First-principles data

Calculations on RuAl2 (I4/mmm) with r2SCAN yield a volume of 13.7 Å³ per atom.
Calculations on Ta2TeO8 (P21/c) with r2SCAN yield a volume of 11.8 Å³ per atom.
Calculations on Rb2CdThSe4 (P2/m) with r2SCAN+rVV10 yield a volume of 30.9 Å³ per atom.
Calculations on V2CrSi6 (C222) (under biaxial strain of +1% in the (100) plane) with r2SCAN yield a volume of 12.4 Å³ per atom.
Calculations on Fe3(SO4)2(OH)5·2H2O (P1) with r2SCAN+U+rVV10 yield a volume of 9.0 Å³ per atom.
Calculations on CuGe2P3 (Cc) with r2SCAN yield a volume of 19.1 Å³ per atom.
Calculations on Mg3Ni2Ge (Fd-3m) with r2SCAN yield a volume of 15.3 Å³ per atom.
With r2SCAN, we obtain for Ba2Ir2Ge2B (C2/m) a volume of 23.5 Å³ per atom.
Calculations on HfPt2Zn (Pmmn) with r2SCAN yield a volume of 16.0 Å³ per atom.
Calculations on Ti2CrRh5 (Pbam) with r2SCAN yield a volume of 14.0 Å³ per atom.
Calculations on Ti8Ni3Ag (P4/mmm) with r2SCAN yield a volume of 15.1 Å³ per atom.
Calculations on MgSc2HfO6 (R3) with PBEsol yield a volume of 11.5 Å³ per atom.